Simulation summary

Q: What does PBEsol give for CaPb2SnTe2S2 (space group P2/m)?
A: The V/N is 29 Å³/atom.

Q: What does PET-OMat-S (machine-learned potential) give for Mn3Ni2 (space group Immm) (remark: without LO-TO splitting)?
A: The top zone-centre optical mode is 305 cm⁻¹.

Task: estimate the r2SCAN with HSE06 band edges result for an In_Cd center in stannite copper cadmium tin selenide (remark: further charges may be stable).
Answer: transition level ε(+/0) measured from the VBM 0.60 eV and transition level ε(+/0) measured down from the CBM 0.00 eV

Task: estimate the r2SCAN result for Y5NiCu4 (space group P4/mmm).
Answer: average Bader charge of Y 1.50 e, average Bader charge of Ni -1.60 e and average Bader charge of Cu -1.48 e

Q: What does r2SCAN+U give for FeO7P2 (space group P-1) (remark: Some of its fitted couplings may be false, so none of these values can be relied on)?
A: The paramagnetic Curie temperature θp is -60 K.

Q: What does r2SCAN+rVV10 shifted to the HSE06 gap give for Br6CuFr2Y (space group Fm-3m)?
A: The long-wavelength refractive index is 1.88, the optical permittivity ε_opt is 3.55, the refractive index n (λ = 589 nm) is 1.93, the Vd is 29, the direct absorption onset at α = 1 μm⁻¹ is 4.37 eV and the computed E_onset − Eg is 0.28 eV.

Q: What does r2SCAN+rVV10 give for C14H15ClN4O (space group P-1)?
A: The hole effective mass at 14° from [01−1] is 9.9 m₀, the hole effective mass at 15° from [011] is 12 m₀ and the hole effective mass at 17° from the a* axis is 15 m₀.

Task: estimate the r2SCAN + SOC result for F6RhSr (space group R-3).
Answer: magnetic anisotropy constant K -7.02 MJ/m³, magnetic anisotropy ΔE -5.4 meV per magnetic atom and spin magnetization μ₀M 0.09 T

Q: What does MS-PBEl give for LiRh4Sn7 (space group Imma) (dopants far apart)?
A: The DOS near EF (about ±0.4 eV) is 0.411 states/eV per atom.

Q: What does r2SCAN+rVV10 give for CuNd3Se7Sn (space group P6_3)?
A: The electron effective mass is 0.77 m₀.

Task: estimate the r2SCAN result for Zr2AgAu (space group Pmma).
Answer: nearest-neighbour bond length d(Zr–Au) 2.87 Å and distance between nearest silver atoms 2.88 Å

Q: What does r2SCAN give for Ni2SiSr (space group Pmmn)?
A: The shear modulus of elasticity is 32.1 GPa, the Young's modulus (Y) is 84.8 GPa, the Poisson's ratio (μ) is 0.32, the crystal density is 5.27 g/cc, the bulk modulus −V(∂P/∂V) is 76.4 GPa and the universal anisotropy index A^U is 2.5.

Q: What does PBEsol give for CoGe4Pt7 (space group Pm) (+3% (001) biaxial strain)?
A: The DOS near EF (about ±0.4 eV) is 0.412 states/eV per atom, the elastic strain energy is 14.83 meV/atom and the avg. in-plane stress (+ = tension) is 5.290 GPa.

Q: What does r2SCAN give for BiMnO6Pb (space group P-31c)?
A: The absolute value of the nuclear quadrupole coupling constant of oxygen is 6.93 MHz and the maximum oxygen nuclear quadrupole resonance (NQR) frequency is 2.05 MHz.

Q: What does r2SCAN+rVV10 give for C14H10CdO6 (space group P2/c)?
A: The single-layer electron affinity is 1.74 eV, the single-layer thickness (outermost atoms, center to center) is 8.13 Å, the centre-to-centre layer separation in the crystal is 6.39 Å and the shortest interatomic distance between layers is 1.71 Å.

Q: What does r2SCAN give for Ga3Ni2RuSc3 (space group P-62m)?
A: The zz component of the Sc electric-field-gradient tensor in its principal axis system is -0.38 ×10²¹ V/m², the electric field gradient asymmetry η at the scandium nucleus is 0.61, the absolute value of the nuclear quadrupole coupling constant of scandium is 2.04 MHz, the maximum scandium nuclear quadrupole resonance (NQR) frequency is 0.420 MHz, the zz component of the Ni electric-field-gradient tensor in its principal axis system is 7.20 ×10²¹ V/m² and the electric field gradient asymmetry η at the nickel nucleus is 0.00.

Q: What does r2SCAN + SOC give for MgCd4Te5 (space group I-4m2)?
A: The undoped electrical conductivity over relaxation time at 900 K is 0.0018 ×10¹⁸ per Ω m s.

Task: estimate the r2SCAN result for CaCuGeO4·H2O (space group P2_1/c) (temp. 300 K).
Answer: phonon thermal conductivity along the a axis 5.1 W/(m K), lattice thermal conductivity κl in the b direction 5.1 W/(m K) and c-axis lattice thermal conductivity 4.9 W/(m K)

Task: estimate the r2SCAN result for Co2RhIr2 (space group P-3m1).
Answer: zz component of the Co electric-field-gradient tensor in its principal axis system -2.54 ×10²¹ V/m², electric field gradient asymmetry η at the cobalt nucleus 0.00, absolute value of the nuclear quadrupole coupling constant of cobalt 25.8 MHz, maximum cobalt nuclear quadrupole resonance (NQR) frequency 5.53 MHz and electric field gradient asymmetry η at the rhodium nucleus 0.00

Task: estimate the r2SCAN result for H6OsSr2 (space group Fm-3m).
Answer: highest polar LO phonon frequency 1667 cm⁻¹

Task: estimate the HSE06 result for AcCr2KO8 (space group P-3m1).
Answer: computed band gap 4.3 eV

Task: estimate the r2SCAN+rVV10 result for Zn3SbI3 (space group Pm).
Answer: me* along b 0.20 m₀, effective mass of electrons at an angle of 19° to the normal of the ab plane 0.26 m₀ and electron effective mass at 19° from the a axis 0.28 m₀

Task: estimate the r2SCAN result for CdCsCuTe2 (space group Cmme).
Answer: lowest zone-centre optic mode frequency (negative when imaginary) -41.14 cm⁻¹, average ε∞ 5.547 and static refractive index n(0) averaged over directions 2.355

Q: What does r2SCAN+rVV10 give for cubic Li2O(111) with a tetragonal IrO2(101) overlayer?
A: The shortest interfacial contact distance is 1.81 Å and the interface dipole is 2.72 eV.

Q: What does PET-MAD-S 1.6+D3(BJ) (machine-learned potential) give for AlGa2InSe3Te (space group Cm) (+0.8% (100) biaxial strain)?
A: The elastic strain energy is 0.983 meV/atom and the avg. in-plane stress (+ = tension) is 0.723 GPa.

Task: estimate the PBEsol + SOC result for Au5Ba (space group P6/mmm).
Answer: electron-phonon coupling strength 0.47, percentage of the electron-phonon coupling constant λ from the three lowest branches 34 %, SC transition temperature (Tc) 0.38 K, anisotropic Tc 0.43 K, McMillan superconducting critical temperature 0.44 K and Tc^AD 0.45 K
Measurements on Au5Ba (P6/mmm) find a superconducting temperature of 0.7 K.

Q: What does r2SCAN give for K3O3SeV (space group R3c)?
A: The energy above the ground-state hull is 0.0 meV/atom, the cohesive energy is 4.43 eV atom⁻¹ and the crystal density is 2.75 g/cc.

Q: What does r2SCAN give for Hf3Cu4Si2 (space group P-62m)?
A: The plasma frequency is 2.5 eV, the rms electron speed at EF is 0.31 ×10⁶ m/s, the N_↑(EF) + N_↓(EF) is 0.37 per eV per atom, the electron-phonon coupling strength is 0.27, the transport e-ph coupling strength (λtr) is 0.29 and the λtr-weighted median phonon energy is 16 meV.

Q: What does r2SCAN give for InPdSc2 (space group P4/mmm)?
A: The elastic stiffness C11 is 135 GPa, the elastic stiffness C12 is 65.7 GPa, the elastic stiffness C13 is 78.2 GPa, the elastic stiffness C33 is 103 GPa, the elastic stiffness C44 is 51.3 GPa and the elastic stiffness C66 is 47.6 GPa.

Q: What does r2SCAN give for Sc5Se5Te (space group C2/m)?
A: The V/N is 23 Å³/atom.

Task: estimate the r2SCAN result for BaCa5Mg4 (space group P4/mmm).
Answer: barium 5d density of states at the Fermi energy per eV per barium atom 1.36 and calcium 3d density of states at the Fermi energy per eV per calcium atom 0.81

Task: estimate the r2SCAN result for TbCdSn2 (space group P4/mmm).
Answer: V/N 25 Å³/atom